compound; space group; method; remark; result
tetragonal GeS2; P41212; MACE-MPA-0 (machine-learned potential); -; "unit-cell volume (Z = 4) 302.6 Å³; volume per atom 25.22 Å³"
monoclinic C20H12N4S4; C2/c; HSE06+D3(BJ); doubtful: the cell isn't fully relaxed; "unit-cell volume 1760 Å³; number of formula units Z 4"
Rb3VF5; P4/mmm; r2SCAN+U; -; "unit-cell volume 167.0 Å³; number of formula units Z 1"
tetragonal Au-Cu compound AuCu3; I4/mmm; PET-OMat-S (machine-learned potential); -; "unit-cell volume 107.2 Å³; number of formula units Z 2"
cubic TlAlO2 (thallium aluminum oxide); Fd-3m; PBEsol; -; "unit-cell volume 512.3 Å³; number of formula units Z 8; volume per atom 16.01 Å³"
rhombohedral Cd2SSe; R-3m; PET-OMat-S (machine-learned potential); -; "unit-cell volume (hexagonal axes) 267.2 Å³; number of formula units Z 3"
hexagonal ZrNbO2 (zirconium niobium oxide); P-6; PBE; -; "unit-cell volume 148.9 Å³; number of atoms in the cell 12"
hexagonal Ti2InB2 (titanium indium boride); P-6m2; r²SCAN; -; "unit-cell volume 64.50 Å³; number of formula units Z 1; volume per atom 12.90 Å³"
monoclinic Ti2VO5 (titanium vanadium oxide); C2/c; r2SCAN+U+rVV10; -; "unit-cell volume 339.5 Å³; number of formula units Z 4"
monoclinic LiSrB3S6; Cc; r²SCAN; -; "unit-cell volume 929.7 Å³; number of atoms in the cell 44"
cubic Li-La compound Li3La; Pm-3m; PBE; -; unit-cell volume (4 atoms) 109.1 Å³
rhombohedral Ba2AgSb (barium silver antimonide); R3m; LDA; -; "unit-cell volume (hexagonal axes) 473.7 Å³; number of atoms in the cell 12; volume per atom 39.47 Å³"
Hf2Sb3Te; Pnnm; r²SCAN; -; "unit-cell volume 590.4 Å³; number of atoms in the cell 24"
orthorhombic KNiPO4; Pna21; r2SCAN+U; -; unit-cell volume (Z = 4) 392.8 Å³
monoclinic BaAg2TiF8 (barium silver titanium fluoride); P2/m; r²SCAN; -; unit-cell volume (Z = 1) 188.6 Å³
trigonal InGaSb2 (indium gallium antimonide); P3m1; PBEsol; -; "unit-cell volume 126.3 Å³; number of formula units Z 1"
BaSrRuCdO6; Cm; r²SCAN; -; "unit-cell volume 277.9 Å³; number of formula units Z 2; volume per atom 13.89 Å³"
monoclinic AlBr3 (aluminum bromide); C2/m; PBE+D3(BJ); -; "unit-cell volume 434.3 Å³; number of formula units Z 4"
Hf3ZrO8; P1; r²SCAN; -; "unit-cell volume 134.3 Å³; number of atoms in the cell 12; volume per atom 11.19 Å³"
cubic ordered In0.75Ga0.25P; I-43m; PBEsol; -; "unit-cell volume 308.9 Å³; number of atoms in the cell 16"
tetragonal CsPb2Br5; I4/mcm; r2SCAN+rVV10; -; "unit-cell volume (Z = 4) 1070 Å³; volume per atom 33.45 Å³"
orthorhombic CaTaO2N; Pmc21; HSE06; -; "unit-cell volume 245.2 Å³; number of formula units Z 4; volume per atom 12.26 Å³"
Cu2SeS; P21; PET-OMAD-S (machine-learned potential); -; "unit-cell volume 139.6 Å³; number of atoms in the cell 8; volume per atom 17.45 Å³"
monoclinic Ca8Au3Si12 (calcium gold silicide); P2; r²SCAN; -; "unit-cell volume 496.6 Å³; number of atoms in the cell 23"
monoclinic Ti2CSn; C2/m; HSE06; -; "unit-cell volume (8 atoms) 118.9 Å³; volume per atom 14.86 Å³"
cubic Ag-Cd compound Ag3Cd; Pm-3m; HSE12; -; "unit-cell volume 73.37 Å³; number of atoms in the cell 4"
rhombohedral Sr-Ca-Pt-Zn compound SrCaPt3Zn; R3m; HSE06; -; "unit-cell volume (hexagonal axes) 346.7 Å³; number of atoms in the cell 18"
monoclinic Sr16PdSn7O32 (strontium palladium tin oxide); P2/m; r2SCANh; -; unit-cell volume (Z = 1) 818.2 Å³
orthorhombic BaSrHfZrO6; Pmmm; PBEsol; -; "unit-cell volume 142.3 Å³; number of formula units Z 1"
rhombohedral ordered GeSe0.5Te0.5; R3m; r²SCAN; -; "unit-cell volume (hexagonal axes) 308.2 Å³; number of atoms in the cell 12"
trigonal Li2BaMgP2O8; P-3; SevenNet-0 (machine-learned potential); -; "unit-cell volume 162.2 Å³; number of atoms in the cell 14"
tetragonal Ag-In compound Ag4In3; I4/mmm; r²SCAN; -; unit-cell volume (14 atoms) 281.4 Å³